Calculated properties

| Compound | Symmetry | Case | Method | Remark | Result |
|---|---|---|---|---|---|
| VPtAl2 | P4/mmm, tetragonal | - | DFT (r2SCAN) | - | CIE 1976 lightness 71; CIELAB a* 1; b* coordinate in CIELAB colour space 0.00; CIELAB chroma 1 |
| VSTe | P3m1, trigonal | - | TASK | - | density of states within about 0.2 eV of the Fermi energy 0.760 states/eV per atom; spin polarization near the Fermi level 78.75 %; largest atomic spin magnetic moment 1.886 Bohr magnetons |
| Hf3Zn3N | Fd-3m, cubic | aluminum dissolved at low concentration | DFT (r2SCAN) | it replaces Zn; with a chemical potential of -0.34 eV for the replaced atom | ΔH_sol (elemental solute reference) -0.69 eV |
| HfCrP | P-62m | - | DFT (r2SCAN) | doubtful: it includes the strain energy of another functional's geometry | formation energy -0.89 eV per atom |
| BaPtAuBiSb | P21/m | - | r²SCAN+rVV10 | - | CIE 1976 lightness 72; CIELAB a* 4; b* coordinate in CIELAB colour space -1; CIELAB chroma 5 |
| Zr4MnFeZn2 | P4/mmm | 1 + 1 superlattice | SevenNet-l3i5 (machine-learned potential) | - | V/N 17.7 A^3/atom |
| Zn2V4O9 | P-1, triclinic | - | r²SCAN+U | - | energy above the convex hull 59 meV per atom; calculated density 5.26 g cm⁻³ |
| In6MoO12 | R-3 | Mo vacancy, in the growth that favours it most | r²SCAN with HSE06 band edges | - | defect formation energy ΔHD,q (q = -4, EF = EV) 16.86 eV; defect formation energy ΔHD,q (q = -5, EF = EV) 19.18 eV; defect formation energy ΔHD,q (q = -6, EF = EV) 20.87 eV |